Calculated properties

We ran DFT-HSE06 on In7GaO12(2 1 -1) surface (C2/c) (outermost layer 3 O, subsurface 2 O, from the bulk band edges) and found that its surface electron affinity is 4.86 eV.
When the (001) surface of TiSe3 (P21/m) (ending in 2 Se over Ti, from the bulk band edges) is calculated with r²SCAN+rVV10, the surface electron affinity is 4.91 eV.
We ran DFT-HSE06 on the (1 0 0) surface plane of YB3O6 (yttrium metaborate) (Ibam) (outermost layer 2 O, subsurface B, from the bulk band edges) and found that its surface electron affinity is 0.94 eV.
We ran DFT-r2SCAN on double perovskite Ba2ZnMoO6(1 0 0) surface (outermost layer O, subsurface 2 Ba, from the bulk band edges) and found that its surface electron affinity is 1.49 eV.
We ran r²SCAN+U on kagome-staircase nickel orthovanadate(1 1 0) surface (outermost layer O, subsurface a half layer of O and NiVO, from the bulk band edges) and found that its surface electron affinity is 5.03 eV.
We ran DFT-HSE06 on the (001) surface of CaZnO2 (Pnma) (ending in O over Zn, from the bulk band edges) and found that its surface electron affinity is 4.07 eV.
When langasite-type Ba3Zn3(TeO6)(PO4)2(10-10) surface (outermost layer O, subsurface Ba, from the bulk band edges) is calculated with DFT-r2SCAN, the surface electron affinity is 1.92 eV.
When the (100) surface of CaP4 (P21/c) (ending in half a plane of Ca over P, from the bulk band edges) is calculated with DFT-HSE06, the surface electron affinity is 2.49 eV.
When the (001) surface of Ba3In2O5F2 (I4/mmm) (ending in F over Ba, from the bulk band edges) is calculated with DFT-r2SCAN, the surface electron affinity is 0.98 eV.
We ran DFT-r2SCAN on the (001) surface of Sr5Ge2N6 (C2/c) (ending in Sr over N, from the bulk band edges) and found that its surface electron affinity is 0.38 eV.
When the (0 1 1) surface plane of SrSnO3 (strontium stannate) (Imma) (outermost layer Sr, subsurface 2 O, from the bulk band edges) is calculated with DFT-HSE06, the surface electron affinity is 2.40 eV.
We ran DFT-r2SCAN on Ba2Cu2O5(1 0 0) surface (Pna21) (outermost layer O (out of BaO), subsurface Cu, Ba (out of BaO) and O, from the bulk band edges) and found that its surface electron affinity is 3.69 eV.
We ran r²SCAN+rVV10 on the (10-17) surface of TeSe2 (R-3m) (ending in Se over Te, from the bulk band edges) and found that its surface electron affinity is 5.04 eV.
We ran DFT-HSE06 on the (0 0 1) surface plane of Sr2CuO3 (distrontium cuprate) (Immm) (outermost layer O, subsurface Sr, from the bulk band edges) and found that its surface electron affinity is 0.69 eV.
We ran DFT-HSE06 on the (0001) surface of PbBi4Te7 (P-3m1) (ending in Te over Bi, Te and Bi, from the bulk band edges) and found that its surface electron affinity is 4.44 eV.
We ran DFT-HSE06 on Ag2GeS3(1 0 0) surface (Cmc21) (outermost layer AgS, subsurface GeS, from the bulk band edges) and found that its surface electron affinity is 4.58 eV.
We ran DFT-HSE06 on Tl2Cu2Hf3Se8(0 0 1) surface (C2/m) (outermost layer Se, subsurface Hf and Se, from the bulk band edges) and found that its surface electron affinity is 4.40 eV.
When the (101) surface of Ag2GaAlTe4 (I-4) (ending in Te over Al, from the bulk band edges) is calculated with r²SCAN+rVV10, the surface electron affinity is 4.12 eV.
When the (11-2) surface of KCu2H3Se2O10 (C2/m) (ending in half a plane of O over HO (out of HO2), CuHSeO2 (out of KCuHSe2O2), HO (out of HO2), half a plane of O and Cu, from the bulk band edges) is calculated with DFT-HSE06, the surface electron affinity is 5.01 eV.
When Ba2LaInTe5(1 0 0) surface (Cmc21) (outermost layer a half layer of Ba2LaInTe5, subsurface Ba2LaInTe5, from the bulk band edges) is calculated with r²SCAN+rVV10, the surface electron affinity is 3.80 eV.
We ran r²SCAN+rVV10 on the (010) surface of Ge2SeS (Pmc21) (ending in Ge over S, from the bulk band edges) and found that its surface electron affinity is 3.61 eV.
When an atomically thin sheet of SnGeSSe (P21/m) (layer number N = 1) is calculated with rev-vdW-DF2, the surface electron affinity is 3.94 eV.
We ran DFT-r2SCAN on FrInO2(1 1 0) surface (I-42d) (slab thickness = 15.7 Å) and found that its surface electron affinity is 2.85 eV.
We ran DFT-HSE06 on monazite-type yttrium orthophosphate(0 1 0) surface (outermost layer a half layer of O, subsurface O, from the bulk band edges) and found that its surface electron affinity is 0.98 eV.
When Pb3O(OH)2I2(1 0 0) surface (C2/m) (outermost layer I, subsurface Pb, from the bulk band edges) is calculated with DFT-r2SCAN, the surface electron affinity is 3.49 eV.
We ran DFT-r2SCAN on an atomically thin sheet of CrPS4 (chromium thiophosphate) and found that its electron affinity is 4.82 eV.
We ran DFT-HSE06 on Cu2Nb8O21(1 1 0) surface (C2/m) (outermost layer O, subsurface O and Nb2O, from the bulk band edges) and found that its surface electron affinity is 3.93 eV.
We ran DFT-r2SCAN on 2H-silver gallium oxide(10-10) surface (P63/mmc) (outermost layer AgO2, subsurface 2 Ga, from the bulk band edges) and found that its surface electron affinity is 4.72 eV.
We ran DFT-HSE06 on BaSr2O3(10-12) surface (P-3m1) (outermost layer BaSr2O3, subsurface BaSr2O3, from the bulk band edges) and found that its surface electron affinity is 0.28 eV.
We ran DFT-HSE06 on chalcopyrite InGaSb2(0 0 1) surface (outermost layer a half layer of Sb, subsurface InGa, from the bulk band edges) and found that its surface electron affinity is 4.21 eV.
When the (1 1 0) surface plane of CdAs2 (cadmium diarsenide) (I4122) (outermost layer a half layer of Cd, subsurface 2 As, from the bulk band edges) is calculated with r²SCAN+rVV10, the surface electron affinity is 3.73 eV.
We ran DFT-HSE06 on BaMgO2(1 0 0) surface (P4/nmm) (slab thickness = 5.9 Å) and found that its surface electron affinity is 1.24 eV.